{"compound": "C10H13N3O7", "space_group": "#4", "method": "r2SCAN+rVV10 shifted to the HSE06 gap", "absorption threshold for vertical transitions at α = 1 μm⁻¹ [eV]": 3.89, "computed offset of the absorption onset above the band gap [eV]": 0.01, "absorption threshold for vertical transitions at α = 10 μm⁻¹ [eV]": 4.40, "direct-transition absorption coefficient α(589 nm) [per μm]": 0.00, "limiting efficiency of a 0.5-micrometre-thick solar cell based on the direct absorption spectrum [%]": 0.1}
{"compound": "Be1 Cs1 Ho1 S3", "space_group": "#63", "method": "r2SCAN+rVV10 shifted to the HSE06 gap", "remark": "4f levels left out", "absorption threshold for vertical transitions at α = 1 μm⁻¹ [eV]": 3.61, "computed offset of the absorption onset above the band gap [eV]": 0.10, "absorption threshold for vertical transitions at α = 10 μm⁻¹ [eV]": 4.30, "direct-transition absorption coefficient α(589 nm) [per μm]": 0.00, "limiting efficiency of a 0.5-micrometre-thick solar cell based on the direct absorption spectrum [%]": 0.8}
{"compound": "As2 Cr1 K1 O7", "space_group": "#2", "method": "r2SCAN+U shifted to the HSE06 gap", "absorption threshold for vertical transitions at α = 1 μm⁻¹ [eV]": 5.02, "computed offset of the absorption onset above the band gap [eV]": 0.14, "absorption threshold for vertical transitions at α = 10 μm⁻¹ [eV]": 6.25, "direct-transition absorption coefficient α(589 nm) [per μm]": 0.00, "limiting efficiency of a 0.5-micrometre-thick solar cell based on the direct absorption spectrum [%]": 0.0}
{"compound": "silver hexafluorogermanate", "space_group": "#14", "method": "r2SCAN shifted to the HSE06 gap", "absorption threshold for vertical transitions at α = 1 μm⁻¹ [eV]": 4.88, "computed offset of the absorption onset above the band gap [eV]": 0.66, "absorption threshold for vertical transitions at α = 10 μm⁻¹ [eV]": 7.66, "direct-transition absorption coefficient α(589 nm) [per μm]": 0.00, "limiting efficiency of a 0.5-micrometre-thick solar cell based on the direct absorption spectrum [%]": 0.0}
{"compound": "C12H12N2S2", "space_group": "#4", "method": "r2SCAN+rVV10 shifted to the HSE06 gap", "absorption threshold for vertical transitions at α = 1 μm⁻¹ [eV]": 3.80, "computed offset of the absorption onset above the band gap [eV]": 0.08, "absorption threshold for vertical transitions at α = 10 μm⁻¹ [eV]": 3.95, "direct-transition absorption coefficient α(589 nm) [per μm]": 0.00, "limiting efficiency of a 0.5-micrometre-thick solar cell based on the direct absorption spectrum [%]": 0.3}
{"compound": "As2 H1 O6 P1", "space_group": "#14", "method": "r2SCAN+rVV10 shifted to the HSE06 gap", "absorption threshold for vertical transitions at α = 1 μm⁻¹ [eV]": 5.72, "computed offset of the absorption onset above the band gap [eV]": 0.28, "absorption threshold for vertical transitions at α = 10 μm⁻¹ [eV]": 5.85, "direct-transition absorption coefficient α(589 nm) [per μm]": 0.00, "limiting efficiency of a 0.5-micrometre-thick solar cell based on the direct absorption spectrum [%]": 0.0}
{"compound": "KAsOF4", "space_group": "P21/c", "method": "r2SCAN shifted to the HSE06 gap", "absorption threshold for vertical transitions at α = 1 μm⁻¹ [eV]": 6.77, "computed offset of the absorption onset above the band gap [eV]": 0.38, "direct-transition absorption coefficient α(589 nm) [per μm]": 0.00, "limiting efficiency of a 0.5-micrometre-thick solar cell based on the direct absorption spectrum [%]": 0.0}
{"compound": "Ni2 O8 Te3", "space_group": "#15", "method": "r2SCAN+U shifted to the HSE06 gap", "absorption threshold for vertical transitions at α = 1 μm⁻¹ [eV]": 4.53, "computed offset of the absorption onset above the band gap [eV]": 0.16, "absorption threshold for vertical transitions at α = 10 μm⁻¹ [eV]": 4.68, "direct-transition absorption coefficient α(589 nm) [per μm]": 0.00, "limiting efficiency of a 0.5-micrometre-thick solar cell based on the direct absorption spectrum [%]": 0.0}
{"compound": "Fr1 I2 Tl1", "space_group": "#166", "method": "r2SCAN+rVV10 shifted to the HSE06 gap", "absorption threshold for vertical transitions at α = 1 μm⁻¹ [eV]": 4.06, "computed offset of the absorption onset above the band gap [eV]": 0.41, "absorption threshold for vertical transitions at α = 10 μm⁻¹ [eV]": 4.43, "direct-transition absorption coefficient α(589 nm) [per μm]": 0.00, "limiting efficiency of a 0.5-micrometre-thick solar cell based on the direct absorption spectrum [%]": 0.0}
{"compound": "Mo1 Na3 O6 Sc2", "space_group": "#12", "method": "r2SCAN+U shifted to the HSE06 gap", "absorption threshold for vertical transitions at α = 1 μm⁻¹ [eV]": 3.85, "computed offset of the absorption onset above the band gap [eV]": 0.77, "absorption threshold for vertical transitions at α = 10 μm⁻¹ [eV]": 4.04, "direct-transition absorption coefficient α(589 nm) [per μm]": 0.00, "limiting efficiency of a 0.5-micrometre-thick solar cell based on the direct absorption spectrum [%]": 1.1}
{"compound": "Ac1 Cs1 Mo2 O8", "space_group": "#164", "method": "r2SCAN shifted to the HSE06 gap", "absorption threshold for vertical transitions at α = 1 μm⁻¹ [eV]": 5.84, "computed offset of the absorption onset above the band gap [eV]": 0.03, "absorption threshold for vertical transitions at α = 10 μm⁻¹ [eV]": 5.97, "direct-transition absorption coefficient α(589 nm) [per μm]": 0.00, "limiting efficiency of a 0.5-micrometre-thick solar cell based on the direct absorption spectrum [%]": 0.0}
{"compound": "Er3 F1 O10 Si3", "space_group": "#14", "method": "r2SCAN shifted to the HSE06 gap", "remark": "4f levels left out", "absorption threshold for vertical transitions at α = 1 μm⁻¹ [eV]": 7.69, "computed offset of the absorption onset above the band gap [eV]": 0.65, "absorption threshold for vertical transitions at α = 10 μm⁻¹ [eV]": 8.19, "direct-transition absorption coefficient α(589 nm) [per μm]": 0.00, "limiting efficiency of a 0.5-micrometre-thick solar cell based on the direct absorption spectrum [%]": 0.0}
{"compound": "C12HNF10", "space_group": "C2", "method": "r2SCAN+rVV10 shifted to the HSE06 gap", "absorption threshold for vertical transitions at α = 1 μm⁻¹ [eV]": 4.51, "computed offset of the absorption onset above the band gap [eV]": 0.65, "absorption threshold for vertical transitions at α = 10 μm⁻¹ [eV]": 4.56, "direct-transition absorption coefficient α(589 nm) [per μm]": 0.00, "limiting efficiency of a 0.5-micrometre-thick solar cell based on the direct absorption spectrum [%]": 0.0}
{"compound": "calcium silicon nitride", "space_group": "#33", "method": "r2SCAN shifted to the HSE06 gap", "absorption threshold for vertical transitions at α = 1 μm⁻¹ [eV]": 5.11, "computed offset of the absorption onset above the band gap [eV]": 0.30, "absorption threshold for vertical transitions at α = 10 μm⁻¹ [eV]": 5.41, "direct-transition absorption coefficient α(589 nm) [per μm]": 0.00, "limiting efficiency of a 0.5-micrometre-thick solar cell based on the direct absorption spectrum [%]": 0.0}
{"compound": "La3BS6", "space_group": "Cmc21", "method": "r2SCAN shifted to the HSE06 gap", "absorption threshold for vertical transitions at α = 1 μm⁻¹ [eV]": 3.09, "computed offset of the absorption onset above the band gap [eV]": 0.37, "absorption threshold for vertical transitions at α = 10 μm⁻¹ [eV]": 3.66, "direct-transition absorption coefficient α(589 nm) [per μm]": 0.00, "limiting efficiency of a 0.5-micrometre-thick solar cell based on the direct absorption spectrum [%]": 4.3}
{"compound": "C12H14Cl2O5S", "space_group": "#2", "method": "r2SCAN+rVV10 shifted to the HSE06 gap", "absorption threshold for vertical transitions at α = 1 μm⁻¹ [eV]": 3.13, "computed offset of the absorption onset above the band gap [eV]": 0.01, "absorption threshold for vertical transitions at α = 10 μm⁻¹ [eV]": 3.18, "direct-transition absorption coefficient α(589 nm) [per μm]": 0.00, "limiting efficiency of a 0.5-micrometre-thick solar cell based on the direct absorption spectrum [%]": 2.6}
{"compound": "Gd2 O15 W4", "space_group": "#14", "method": "r2SCAN shifted to the HSE06 gap", "absorption threshold for vertical transitions at α = 1 μm⁻¹ [eV]": 5.54, "computed offset of the absorption onset above the band gap [eV]": 0.07, "absorption threshold for vertical transitions at α = 10 μm⁻¹ [eV]": 5.68, "direct-transition absorption coefficient α(589 nm) [per μm]": 0.00, "limiting efficiency of a 0.5-micrometre-thick solar cell based on the direct absorption spectrum [%]": 0.0}
{"compound": "Ba2 O8 P2 Sr1", "space_group": "#166", "method": "r2SCAN shifted to the HSE06 gap", "absorption threshold for vertical transitions at α = 1 μm⁻¹ [eV]": 7.56, "computed offset of the absorption onset above the band gap [eV]": 0.39, "absorption threshold for vertical transitions at α = 10 μm⁻¹ [eV]": 7.72, "direct-transition absorption coefficient α(589 nm) [per μm]": 0.00, "limiting efficiency of a 0.5-micrometre-thick solar cell based on the direct absorption spectrum [%]": 0.0}
{"compound": "C10H12O4", "space_group": "#14", "method": "r2SCAN+rVV10 shifted to the HSE06 gap", "absorption threshold for vertical transitions at α = 1 μm⁻¹ [eV]": 7.06, "computed offset of the absorption onset above the band gap [eV]": 0.07, "absorption threshold for vertical transitions at α = 10 μm⁻¹ [eV]": 7.47, "direct-transition absorption coefficient α(589 nm) [per μm]": 0.00, "limiting efficiency of a 0.5-micrometre-thick solar cell based on the direct absorption spectrum [%]": 0.0}
{"compound": "C12H9ClN2O", "space_group": "#2", "method": "r2SCAN+rVV10 shifted to the HSE06 gap", "absorption threshold for vertical transitions at α = 1 μm⁻¹ [eV]": 3.59, "computed offset of the absorption onset above the band gap [eV]": 0.05, "absorption threshold for vertical transitions at α = 10 μm⁻¹ [eV]": 3.67, "direct-transition absorption coefficient α(589 nm) [per μm]": 0.00, "limiting efficiency of a 0.5-micrometre-thick solar cell based on the direct absorption spectrum [%]": 0.9}
{"compound": "Ag1 Cl6 K2 V1", "space_group": "#87", "method": "r2SCAN+U+rVV10 shifted to the HSE06 gap", "absorption threshold for vertical transitions at α = 1 μm⁻¹ [eV]": 2.95, "computed offset of the absorption onset above the band gap [eV]": 0.06, "absorption threshold for vertical transitions at α = 10 μm⁻¹ [eV]": 3.01, "direct-transition absorption coefficient α(589 nm) [per μm]": 0.00, "limiting efficiency of a 0.5-micrometre-thick solar cell based on the direct absorption spectrum [%]": 4.7}
{"compound": "Cl5 K2 P1", "space_group": "#107", "method": "r2SCAN+rVV10 shifted to the HSE06 gap", "absorption threshold for vertical transitions at α = 1 μm⁻¹ [eV]": 4.10, "computed offset of the absorption onset above the band gap [eV]": 0.28, "absorption threshold for vertical transitions at α = 10 μm⁻¹ [eV]": 4.15, "direct-transition absorption coefficient α(589 nm) [per μm]": 0.00, "limiting efficiency of a 0.5-micrometre-thick solar cell based on the direct absorption spectrum [%]": 0.0}
{"compound": "La2FeSbO7", "space_group": "Imma", "method": "r2SCAN+U shifted to the HSE06 gap", "absorption threshold for vertical transitions at α = 1 μm⁻¹ [eV]": 3.69, "computed offset of the absorption onset above the band gap [eV]": 0.27, "absorption threshold for vertical transitions at α = 10 μm⁻¹ [eV]": 4.29, "direct-transition absorption coefficient α(589 nm) [per μm]": 0.00, "limiting efficiency of a 0.5-micrometre-thick solar cell based on the direct absorption spectrum [%]": 0.5}
{"compound": "In1 Rb1 S2", "space_group": "#15", "method": "r2SCAN+rVV10 shifted to the HSE06 gap", "absorption threshold for vertical transitions at α = 1 μm⁻¹ [eV]": 3.31, "computed offset of the absorption onset above the band gap [eV]": 0.03, "absorption threshold for vertical transitions at α = 10 μm⁻¹ [eV]": 4.00, "direct-transition absorption coefficient α(589 nm) [per μm]": 0.00, "limiting efficiency of a 0.5-micrometre-thick solar cell based on the direct absorption spectrum [%]": 2.2}
{"compound": "Al2 Ga1 N3", "space_group": "#8", "method": "r2SCAN shifted to the HSE06 gap", "absorption threshold for vertical transitions at α = 1 μm⁻¹ [eV]": 4.72, "computed offset of the absorption onset above the band gap [eV]": 0.03, "absorption threshold for vertical transitions at α = 10 μm⁻¹ [eV]": 5.51, "direct-transition absorption coefficient α(589 nm) [per μm]": 0.00, "limiting efficiency of a 0.5-micrometre-thick solar cell based on the direct absorption spectrum [%]": 0.0}
{"compound": "F6 Ga1 In1 Mn1", "space_group": "#149", "method": "r2SCAN+U shifted to the HSE06 gap", "absorption threshold for vertical transitions at α = 1 μm⁻¹ [eV]": 4.74, "computed offset of the absorption onset above the band gap [eV]": 0.41, "absorption threshold for vertical transitions at α = 10 μm⁻¹ [eV]": 4.98, "direct-transition absorption coefficient α(589 nm) [per μm]": 0.00, "limiting efficiency of a 0.5-micrometre-thick solar cell based on the direct absorption spectrum [%]": 0.0}
{"compound": "Ag2 Li1 P1 S4", "space_group": "#121", "method": "r2SCAN shifted to the HSE06 gap", "absorption threshold for vertical transitions at α = 1 μm⁻¹ [eV]": 3.03, "computed offset of the absorption onset above the band gap [eV]": 0.27, "absorption threshold for vertical transitions at α = 10 μm⁻¹ [eV]": 3.73, "direct-transition absorption coefficient α(589 nm) [per μm]": 0.00, "limiting efficiency of a 0.5-micrometre-thick solar cell based on the direct absorption spectrum [%]": 3.8}
{"compound": "Cu1 Ho2 O14 S2 Te2", "space_group": "#2", "method": "r2SCAN shifted to the HSE06 gap", "remark": "4f levels left out", "absorption threshold for vertical transitions at α = 1 μm⁻¹ [eV]": 4.69, "computed offset of the absorption onset above the band gap [eV]": 0.35, "direct-transition absorption coefficient α(589 nm) [per μm]": 0.00, "limiting efficiency of a 0.5-micrometre-thick solar cell based on the direct absorption spectrum [%]": 0.0}
{"compound": "Cd1 Mg1 Np2 O8", "space_group": "#65", "method": "r2SCAN shifted to the HSE06 gap", "absorption threshold for vertical transitions at α = 1 μm⁻¹ [eV]": 4.07, "computed offset of the absorption onset above the band gap [eV]": 0.88, "absorption threshold for vertical transitions at α = 10 μm⁻¹ [eV]": 4.28, "direct-transition absorption coefficient α(589 nm) [per μm]": 0.00, "limiting efficiency of a 0.5-micrometre-thick solar cell based on the direct absorption spectrum [%]": 0.5}
{"compound": "AgS2IO8", "space_group": "C2/m", "method": "r2SCAN+rVV10 shifted to the HSE06 gap", "absorption threshold for vertical transitions at α = 1 μm⁻¹ [eV]": 3.36, "computed offset of the absorption onset above the band gap [eV]": 0.27, "absorption threshold for vertical transitions at α = 10 μm⁻¹ [eV]": 4.13, "direct-transition absorption coefficient α(589 nm) [per μm]": 0.00, "limiting efficiency of a 0.5-micrometre-thick solar cell based on the direct absorption spectrum [%]": 1.3}
{"compound": "C5H9NS2", "space_group": "#2", "method": "r2SCAN+rVV10 shifted to the HSE06 gap", "absorption threshold for vertical transitions at α = 1 μm⁻¹ [eV]": 4.26, "computed offset of the absorption onset above the band gap [eV]": 0.21, "absorption threshold for vertical transitions at α = 10 μm⁻¹ [eV]": 4.37, "direct-transition absorption coefficient α(589 nm) [per μm]": 0.00, "limiting efficiency of a 0.5-micrometre-thick solar cell based on the direct absorption spectrum [%]": 0.0}
{"compound": "F1 La1 O3 Se1", "space_group": "#14", "method": "r2SCAN shifted to the HSE06 gap", "absorption threshold for vertical transitions at α = 1 μm⁻¹ [eV]": 5.98, "computed offset of the absorption onset above the band gap [eV]": 0.12, "absorption threshold for vertical transitions at α = 10 μm⁻¹ [eV]": 6.18, "direct-transition absorption coefficient α(589 nm) [per μm]": 0.00, "limiting efficiency of a 0.5-micrometre-thick solar cell based on the direct absorption spectrum [%]": 0.0}